With r²SCAN with HSE06 band edges, we obtain for La at the Ca position in powellite (CaMoO4) (under the most favorable growth conditions for the defect) (remark: further charges may be stable) a formation energy with the Fermi level at midgap of -1.31 eV.
Calculations on ZrMoS4 [Cm] with r²SCAN+D3(BJ) yield an average volume per atom of 19.7 Å^3/atom.